Simulation summary

r²SCAN run on La2RhSe (P63/mmc, #194) finished: conventional cell volume (8 atoms) = 223.9 Å³
r²SCAN run on Ta5W2Mo2B2 (Cmmm) finished: conventional cell volume = 323.4 Å³, number of atoms in the cell = 22
Stillinger-Weber (force field) run on Hg4Zn4Se3STe4 (Pm, #6) finished: conventional cell volume = 434.1 Å³, number of formula units Z = 1
r²SCAN run on PdPtNi2Sn4 (P4mm, #99) finished: conventional cell volume = 144.5 Å³, number of atoms in the cell = 8
r²SCAN+rVV10 run on BaCF (C2/m, #12) (remark: doubtful: the cell isn't fully relaxed) finished: conventional cell volume (Z = 4) = 253.7 Å³, volume per atom = 21.14 Å³
r²SCAN run on MgZn12 (C2/m, #12) finished: conventional cell volume = 391.6 Å³, number of formula units Z = 2
SevenNet-l3i5 (machine-learned potential) run on NaBiTe2 (R-3m, #166) finished: conventional cell volume (hexagonal axes, Z = 3) = 403.2 Å³
r²SCAN run on ordered In0.25Ga0.75Sb (P3m1, #156) finished: conventional cell volume = 487.8 Å³, number of atoms in the cell = 16
r²SCAN run on marcasite-type ruthenium diantimonide finished: conventional cell volume = 128.9 Å³, number of formula units Z = 2
DFT-LDA run on Au3In (Pm-3m, #221) finished: conventional cell volume (Z = 1) = 69.51 Å³, volume per atom = 17.38 Å³
r²SCAN run on Cd3ZnS3Se (R3m) finished: conventional cell volume (hexagonal axes) = 590.7 Å³, number of formula units Z = 3, volume per atom = 24.61 Å³
DFT-LDA run on ordered Ga0.5Al0.5N (P3m1, #156) finished: conventional cell volume (4 atoms) = 42.81 Å³, volume per atom = 10.70 Å³